r2SCAN meta-GGA predicts that TbIr2B2 (space group Fddd) has a Drude plasma energy ħΩ_p of 4.17 eV, a root-mean-square Fermi velocity of 4.95 ×10⁵ m/s, a bulk resistivity × electron mean free path of 15.2 ×10⁻¹⁶ Ω m², a lowest free-carrier plasma energy of 3.50 eV, an ωp,max of 5.14 eV and a resistivity–mean free path product along the best axis of 10.1 ×10⁻¹⁶ Ω m².
r²SCAN+rVV10 gives Cs2YbInI6 (space group Fm-3m) an average volume per atom of 46.1 A^3/atom.
HSE06 hybrid DFT gives sulvanite Cu3TaTe4 a formation energy of -0.40 eV/atom.
r²SCAN+rVV10 predicts that Ba5Au2O2 (space group C2/m) has an EFG Vzz (O) of -0.76 ×10²¹ V/m², an O quadrupolar asymmetry parameter ηQ of 0.12, an O quadrupolar coupling constant CQ (absolute value) of 0.469 MHz and a highest O NQR frequency of 0.140 MHz.
r²SCAN+rVV10 predicts that molybdenum at the hafnium position (MoHf) in 1T-HfSe2 (1 of 9 replaced) has a lattice constant a of 3.722 Å, a c of 6.254 Å, a mean dopant–neighbour distance over the 6 closest atoms of 2.623 Å and a lattice volume change on a per-atom basis of -1.748 %.
r2SCAN meta-GGA gives antimony at the tin position (SbSn) (site 2 of 3) in Sn3Ge3Se5Te (space group P3m1) (1 of 9 replaced) a substitutional energy of 1.20 eV.
r2SCAN meta-GGA predicts that the (001) facet of Ag2(O2)F3 (space group P-1) (top layer O, then O) has a work function φ of 6.17 eV.
r²SCAN+U and HSE06 gives Ca2MnO4 (space group I4/mmm) an optical dielectric constant of 4.92, an ionic dielectric constant of 18.1, a refr. index of 2.22, a birefringence Δn of 0.039, a reflectance in the transparent region below the gap of 0.143 and a high-frequency polarizability α∞ of 10.9 Å³ per formula unit.